Compound	Space group	Case	Functional	Remark	Result
La4CuO7	C2/m	+0.8% uniaxial strain along [100]	PBEsol+DMFT	-	γ 2.53 mJ/(mol K²)
amorphous Ta$_{22}$Ti$_{7.7}$O$_{70.3}$	-	-	r2SCAN+rVV10	a learned potential made the glass	S$_{vib}$(300 K) 2.36 k_B per atom; zero-point energy 72.5 meV/atom